Q: What does DFT-r2SCAN give for CaB2C2 in I4/mcm?
A: The ε∞ is 12.24, the lowest optical phonon frequency ω_opt(Γ) is 210 cm^-1 and the ω_max(Γ) with LO–TO splitting is 1296 cm^-1.